[r2SCAN meta-GGA] Ca₂AuBi in Fm3̄m, -0.75% biaxial strain in the (001) plane: lowest q = 0 optical phonon frequency ν_opt (minus sign if imaginary) = 35.76 cm^-1
[HISS+SOC] SrPdAg₄ in P6̄m2: atomic volume = 21.4 Å³/atom